Task: estimate the r2SCAN+SOC result for n-type carriers in NaBS2O8 (space group #13).
Answer: Seebeck coefficient at 600 K (doping 1e+18 per cm³) -516 μV/K, Seebeck coefficient at 600 K (doping 1e+19 per cm³) -319 μV/K and Seebeck coefficient at 600 K (doping 1e+20 per cm³) -141 μV/K

Q: What does r2SCAN with HSE06 band edges give for a H_{i} center in β-cadmium diphosphide (space group #96) (under the most favorable growth conditions for the defect)?
A: The formation energy with Fermi level in mid gap is 1.48 eV.

Q: What does r2SCAN+rVV10 give for BaSr3S4 (space group Cmmm) (at 300 K)?
A: The frequency below which heat is carried (50%) is 47 cm-1 and the frequency below which heat is carried (90%) is 127 cm-1.

Q: What does HSE give for Li2Hg2O2(O2) (space group P-1)?
A: The calculated least direct gap is 2.07 eV.

Task: estimate the r2SCAN+rVV10 result for C6H6AgNO4 (space group #14).
Answer: mean electron effective mass 1.50 m_e

Q: What does r²SCAN give for Hf6NiAs2 (space group P-62m)?
A: The field gradient Vzz (Ni) is 6.54 ×10²¹ V/m², the field gradient's asymmetry (Ni) is 0.00, the quadrupole coupling size (Ni) is 25.6 MHz, the highest NQR line (Ni) is 12.8 MHz, the field gradient Vzz (As) is -2.11 ×10²¹ V/m² and the field gradient's asymmetry (As) is 0.00.

Task: estimate the r²SCAN result for CmMnPO (space group P4/nmm).
Answer: energy above hull 0.0 meV/atom, cohesive energy 5.40 eV/atom, density 8.58 g/cm³, net moment 0.00 μB per formula unit and formation energy with spin-orbit coupling -2.075 eV/atom

Task: estimate the r2SCAN with HSE06 band edges result for a Mg_{i} center in ZnMg3O4 (space group #221) (under the most favorable growth conditions for the defect) (remark: further charges may be stable).
Answer: formation energy with Fermi level in mid gap 6.12 eV

Q: What does r2SCAN+rVV10 with HSE06 band edges give for a Li_{Mg} center in MgCa2As2 (space group #36) (under the most favorable growth conditions for the defect)?
A: The formation energy with Fermi level in mid gap is 0.17 eV.

Task: estimate the r²SCAN result for SnHgCa (space group #194) (remark: doubtful: it relaxed to a cell whose proportions differ from the given one's by over 8%).
Answer: calculated band gap 0.00 eV

Q: What does HSE give for NpAgTlBr6 (space group #163)?
A: The calculated least direct gap is 2.01 eV.

Task: estimate the r2SCAN+SOC result for Th2CBr3 (space group C2/m).
Answer: valence spin splitting 0.00 meV, valence spin splitting coefficient α 0.00 eV Å, conduction spin splitting 0.00 meV and conduction spin splitting coefficient α 0.00 eV Å